Simulation summary

Eu(OH)2Cl (#11) | DFT (PBEsol) | PBEsol energy gap between non-f states at the valency found in the Hubbard-I limit 4.9 eV
beta-ytterbium disilicate | DFT (PBEsol) | PBEsol energy gap between non-f states at the valency found in the Hubbard-I limit 4.7 eV